tetragonal AlCuS2 [P-4m2, tetragonal], carriers: electrons; PBEsol, with HSE06's band energies; acoustic phonons' share of the electrons' resistance, to the nearest 5%: 5 %; electrons' density-of-states mass on HSE06's bands: 0.26 mₑ
tetragonal BaCs2Br4 [I-42d, tetragonal]; PBEsol, with HSE06's band energies; acoustic phonons' share of the electrons' resistance, to the nearest 5%: 5 %; momentum relaxation time of electrons: 6 fs; electron mobility from full matrix elements, along the best axis: 29 cm²/(V s); size of the Seebeck coefficient with 10¹⁸ electrons per cm³, by that model: 360 μV/K; electrons' density-of-states mass on HSE06's bands: 0.34 mₑ; acoustic phonons' share of the holes' resistance, to the nearest 5%: 5 %
monoclinic Cd2HgS3 [Cc, monoclinic]; PBEsol, with HSE06's band energies; acoustic phonons' share of the electrons' resistance, to the nearest 5%: 0.00 %; momentum relaxation time of electrons: 54 fs; electron mobility from full matrix elements, along the best axis: 650 cm²/(V s); size of the Seebeck coefficient with 10¹⁸ electrons per cm³, by that model: 210 μV/K; electrons' density-of-states mass on HSE06's bands: 0.14 mₑ; acoustic phonons' share of the holes' resistance, to the nearest 5%: 10 %